Computed values

Crystal, Method, Remark, Work of separation (WoS) [J m-2]
Pnma HfSi(210) on I-42d CuBS2(101), r²SCAN+rVV10, this method failed a lab check: work of separation, 1.85